{"compound": "Ca3Cu2Zn2P4", "space_group": "P-3m1", "method": "r²SCAN", "conventional cell volume [Å³]": 204.8, "number of atoms in the cell": 11}